[r2SCAN+rVV10] ZrSiTe (P4/nmm): electric field gradient Vzz at Te = -1.20 ×10²¹ V/m², asymmetry parameter of the electric field gradient at Te = 0.00